Computed values

When Sn3SeS2 (Pnma) is calculated with r2SCAN meta-GGA, the high-frequency dielectric constant ε∞ (r2SCAN) is 11.85.